First-principles data

- cubic intermetallic Ti3Ag [Pm-3m]: GGA-PBE cell volume V (Z = 1) 68.80 Å³
- trigonal rubidium lithium zinc telluride RbLiZnTe2 [P3m1]: r2SCAN meta-GGA cell volume V (5 atoms) 155.0 Å³
- BeI2 [I41/acd]: GGA-PBEsol cell volume V 3240 Å³, number of atoms in the cell 96, volume per atom 33.75 Å³
- Co3PdGeSi3 [R3]: SevenNet-l3i5 (machine-learned potential) cell volume V (hexagonal axes) 291.0 Å³, number of atoms in the cell 24
- Li8TiO6 [P63cm]: r2SCAN meta-GGA cell volume V 283.2 Å³, number of formula units Z 2, volume per atom 9.440 Å³
- orthorhombic Ge1 Sn3 Te4 [Fmmm]: GGA-PBEsol cell volume V 947.2 Å³, number of formula units Z 4
- Na2PtC2 [P-3m1]: r2SCAN meta-GGA cell volume V (Z = 1) 90.35 Å³
- tetragonal I1 O4 P1 [I-4]: r2SCAN meta-GGA cell volume V 167.4 Å³, number of atoms in the cell 12, volume per atom 13.95 Å³